Calculated properties

Mn2 O8 Rb3 (R-3m, rhombohedral) by DFT (r2SCAN) => magnetic moment 1.00 μB/formula unit
Nb3TcSi8 (P4/mmm) by DFT (r2SCAN) => magnetic moment 0.00 μB/formula unit
SnMo6S8 (R-3) by DFT (r2SCAN) => magnetic moment 0.00 μB/formula unit
Ca2 H1 Sb1 (P4/nmm, tetragonal) by DFT (r2SCAN) => magnetic moment 0.00 μB/formula unit
Fe1 Lu1 N1 S1 (P4/mmm, tetragonal) by LDA+U (remark: not the ground state) => magnetic moment 4.00 μB/formula unit
Cu1 Li1 S3 Sn1 (Cc, monoclinic) by DFT (r2SCAN) => magnetic moment 0.00 μB/formula unit
Fe2 O5 Y2 (P4_2/m, tetragonal) by optB88-vdW (remark: another spin order may be lower) => magnetic moment 4.00 μB/formula unit
Bi2CuSe3Cl (C2/m) by r2SCAN+rVV10 => magnetic moment 0.00 μB/formula unit